We ran r2SCAN+rVV10 on rubidium potassium cadmium iodide (RbKCdI<sub>4</sub>) (P2<sub>1</sub>/m) and found that its average Bader volume per Rb atom is 30.8 Å³, its average Bader volume per K atom is 23.5 Å³, its average Bader volume per Cd atom is 22.3 Å³ and its average Bader volume per I atom is 56.5 Å³.

We ran DFT (r2SCAN) on Y<sub>2</sub>CrTcSi<sub>2</sub>C (Cm) and found that its average Bader volume per Y atom is 14.9 Å³, its average Bader volume per Cr atom is 12.2 Å³, its average Bader volume per Tc atom is 18.9 Å³, its average Bader volume per Si atom is 20.9 Å³ and its average Bader volume per C atom is 14.2 Å³.

We ran r2SCAN+U on SrV(PO<sub>4</sub>)<sub>2</sub> (P-1) and found that its average Bader volume per Sr atom is 17.5 Å³, its average Bader volume per V atom is 7.9 Å³, its average Bader volume per P atom is 2.9 Å³ and its average Bader volume per O atom is 16.2 Å³.

When Fe3Pd4Cu (I4/mmm) is calculated with DFT (r2SCAN), the average Bader volume per Fe atom is 11.0 Å³, the average Bader volume per Pd atom is 16.2 Å³ and the average Bader volume per Cu atom is 11.3 Å³.

When Hg2(H4TeO6)(H6TeO6)·2H2O (P-1) is calculated with r2SCAN+rVV10, the average Bader volume per Hg atom is 26.5 Å³, the average Bader volume per H atom is 1.9 Å³, the average Bader volume per Te atom is 8.5 Å³ and the average Bader volume per O atom is 16.4 Å³.

When the Y-Mg-Al compound Y<sub>2</sub>MgAl<sub>2</sub> (Cmmm) is calculated with DFT (r2SCAN), the average Bader volume per Y atom is 19.6 Å³, the average Bader volume per Mg atom is 23.2 Å³ and the average Bader volume per Al atom is 28.9 Å³.

When C<sub>13</sub>H<sub>14</sub>O<sub>3</sub>S (P-1) is calculated with r2SCAN+rVV10, the average Bader volume per C atom is 9.4 Å³, the average Bader volume per H atom is 6.1 Å³, the average Bader volume per O atom is 16.2 Å³ and the average Bader volume per S atom is 26.4 Å³.

We ran DFT (r2SCAN) on magnesium nickel phosphide (MgNi<sub>4</sub>P<sub>2</sub>) (R-3m) and found that its average Bader volume per Mg atom is 5.9 Å³, its average Bader volume per Ni atom is 12.3 Å³ and its average Bader volume per P atom is 16.3 Å³.